Simulation summary

HSE06@PBE run on orthorhombic Al3P2As [Imm2, orthorhombic], (010)-oriented surface, 5.9 Å thin film finished: computed band-gap energy = 0.88 eV
PET-MAD-S 1.6 (machine-learned potential) run on ScAlAs2 [P-4m2] finished: mean atomic volume = 25.6 Å3/atom